Computed values

| compound | space group | theory | remark | formation energy [eV per atom] |
|---|---|---|---|---|
| Sc2GaP | Cmcm, No. 63 | PET-OMat-S (machine-learned potential) | - | -1.04 |
| Sr2PdNpO6 | C2/m | r²SCAN | - | -2.70 |
| Cd(NH3)2F2 | C2, No. 5 | r2SCAN+D4 | - | -0.98 |
| Ca3Cd2AsP3 | Cm, No. 8 | LAK | doubtful: it includes the strain energy of another functional's geometry | -0.83 |